DFT results

When BaSn<sub>2</sub>Ge (space group Cmcm) is calculated with r²SCAN, the conventional cell volume is 481.6 Å³, the number of atoms in the cell is 16 and the volume per atom is 30.10 Å³.
When CsLiNpBr<sub>6</sub> (space group P-31c) is calculated with r2SCAN+rVV10, the volume of the unit cell is 698.2 Å³, the number of formula units Z is 2 and the volume per atom is 38.79 Å³.
When HoIn3 (space group Pm-3m) is calculated with SevenNet-0 (machine-learned potential), the cell volume is 99.89 Å³, the number of formula units Z is 1 and the volume per atom is 24.97 Å³.
When BaPbSr<sub>2</sub>Ti<sub>4</sub>O<sub>12</sub> (space group P4/mmm) is calculated with MACE-MPA-0+D3(BJ) (machine-learned potential), the unit-cell volume (Z = 1) is 246.1 Å³.
When SrCa<sub>2</sub>Te<sub>3</sub> (space group P-3m1) is calculated with r²SCAN, the unit cell volume (Z = 1) is 205.0 Å³ and the volume per atom is 34.16 Å³.
When Na<sub>2</sub>Dy<sub>2</sub>B<sub>2</sub>TeO<sub>10</sub> (space group P2<sub>1</sub>/c) is calculated with r²SCAN, the cell volume is 409.0 Å³, the number of formula units Z is 2 and the volume per atom is 12.03 Å³.
When MgZn<sub>3</sub>S<sub>2</sub>Se<sub>2</sub> (space group Cm) is calculated with LDA, the conventional cell volume is 342.2 Å³ and the number of formula units Z is 2.
We ran r²SCAN on Tl<sub>2</sub>Ti<sub>2</sub>O<sub>7</sub> (space group P2<sub>1</sub>) and found that its cell volume is 522.7 Å³ and its number of formula units Z is 4.
When NbVRu (space group I4mm) is calculated with HSE06, the unit-cell volume (Z = 2) is 88.24 Å³.
When BaPd<sub>2</sub>PSb (space group P4mm) is calculated with MACE-MPA-0 (machine-learned potential), the volume of the conventional unit cell is 118.0 Å³, the number of atoms in the cell is 5 and the volume per atom is 23.60 Å³.
We ran MS-PBEl on ZrIn3 (space group I4/mmm) and found that its volume of the unit cell is 178.5 Å³ and its number of atoms in the cell is 8.
When tungsten monohydride (space group P6<sub>3</sub>/mmc) is calculated with r2SCAN-L, the volume of the conventional unit cell is 35.48 Å³ and the number of atoms in the cell is 4.
When Ir3Zn7 (space group C2/m) is calculated with r²SCAN, the unit cell volume (20 atoms) is 272.7 Å³ and the volume per atom is 13.64 Å³.
We ran rev-vdW-DF2 on GeSc<sub>2</sub>Se<sub>2</sub>Te<sub>2</sub> (space group Imm2) and found that its unit cell volume is 374.0 Å³ and its number of atoms in the cell is 14.
We ran r²SCAN on CaCuAs (space group P6<sub>3</sub>/mmc) and found that its volume of the conventional unit cell is 118.9 Å³ and its number of formula units Z is 2.
When BaAlSi (space group P-6m2) is calculated with r²SCAN, the cell volume V (3 atoms) is 83.52 Å³.